Calculated properties

compound  space group  theory  remark  net magnetic moment per f.u. [μ_B]
gadolinium tantalate (GdTaO$_{4}$)  #13  r²SCAN0  other calculations of this phase find no net moment  7.00
Ca2FeZrO6  P21/c  r²SCAN+U  -  0.00
BaCuFeF$_{7}$  #74  DFT (PBE)  -  4.0
BONH$_{2}$  #19  DFT (r2SCAN)  -  0.00